Crystal, Space group, System, Functional, Remark, Result
Sc2SnC, R-3m, -, MS-PBEl, -, electronic DOS in a window of about ±0.2 eV centered on the Fermi energy 0.331 states/eV per atom; average Fermi velocity 5.693 10⁵ m/s
Ca2Ir3As4, P4mm, -0.75% uniaxial strain along [001], DFT-r2SCAN, doubtful, electronic DOS in a window of about ±0.2 eV centered on the Fermi energy 0.357 states/eV per atom
Ta2CoAl3, R-3m, at 2.5 GPa, DFT-PBEsol, -, electronic DOS in a window of about ±0.2 eV centered on the Fermi energy 0.776 states/eV per atom; ħω_p (directional average) 3.635 eV; free-carrier plasma energy in the ab plane 3.575 eV; ρ × λ (directional average) 12.42 10⁻¹⁶ Ω m²; in-plane ρ0 × λ (⊥ c) 13.15 10⁻¹⁶ Ω m²; ρ × λ parallel to the c axis 11.18 10⁻¹⁶ Ω m²
Pt3Cu4Al, R3m, "(11-20) slab, 5.4 Å film", DFT-r2SCAN, -, electronic DOS in a window of about ±0.2 eV centered on the Fermi energy 0.666 states/eV per atom
CaYLi2Sn2, P-3m1, -, HSE12s, -, electronic DOS in a window of about ±0.2 eV centered on the Fermi energy 0.382 states/eV per atom
PtNi3, R-3m, +3% shear strain between [1-100] and [0001], HISS, doubtful: the cell isn't fully relaxed, electronic DOS in a window of about ±0.2 eV centered on the Fermi energy 0.171 states/eV per atom; DOS spin polarization near EF 37.55 %; maximum spin magnetic moment on a single atom 1.219 μ_B; E(ε) − E(0) -11.59 meV per atom; shear stress τ 0.249 GPa
Pt2Cu3Ga2, R3m, -, DFT-PBEsol, -, electronic DOS in a window of about ±0.2 eV centered on the Fermi energy 0.404 states/eV per atom
CaZrBi2, R-3m, +2.4% uniaxial strain along [1-100], DFT (LDA), -, electronic DOS in a window of about ±0.2 eV centered on the Fermi energy 0.284 states/eV per atom; average Fermi velocity 5.228 10⁵ m/s
BaPt2Al2, P4/nmm, "(100) slab, 6.6 Å film", MS1, doubtful, electronic DOS in a window of about ±0.2 eV centered on the Fermi energy 0.375 states/eV per atom
LaIrZn, P-6m2, +2.4% uniaxial strain along [1-100], SOGGA, -, "electronic DOS in a window of about ±0.2 eV centered on the Fermi energy 0.485 states/eV per atom; average Fermi velocity 4.165 10⁵ m/s; E(ε) − E(0) 0.295 meV per atom; uniaxial stress (+ tensile, − compressive) -0.136 GPa"
CaLaAuCu, Amm2, -, WC, -, electronic DOS in a window of about ±0.2 eV centered on the Fermi energy 0.745 states/eV per atom; average Fermi velocity 3.884 10⁵ m/s
MgZr2Al, P4/mmm, -, MS2, -, electronic DOS in a window of about ±0.2 eV centered on the Fermi energy 0.854 states/eV per atom; average Fermi velocity 3.168 10⁵ m/s
IrRhCdGa, F-43m, -, DFT-r2SCAN, -, electronic DOS in a window of about ±0.2 eV centered on the Fermi energy 0.290 states/eV per atom; average Fermi velocity 7.879 10⁵ m/s
Hf2Re3Fe, R-3m, -, DFT-PBEsol, -, electronic DOS in a window of about ±0.2 eV centered on the Fermi energy 0.896 states/eV per atom; DOS spin polarization near EF -15.53 %; maximum spin magnetic moment on a single atom 1.924 μ_B
BaIr2Cu, R3m, -, WC, -, electronic DOS in a window of about ±0.2 eV centered on the Fermi energy 1.079 states/eV per atom; average Fermi velocity 2.415 10⁵ m/s
W3Mo, P4/mmm, -, DFT (LDA), -, electronic DOS in a window of about ±0.2 eV centered on the Fermi energy 0.529 states/eV per atom; average Fermi velocity 6.316 10⁵ m/s